Simulation summary

r2SCAN+rVV10 gives Ba2GeAsP [No. 11] a size of the As NMR quadrupolar coupling CQ of 157 MHz, a highest As NQR frequency of 81.5 MHz, a main component Vzz of the EFG tensor at P of 10.2 ×10²¹ V/m² and a ηQ(P) of 0.13.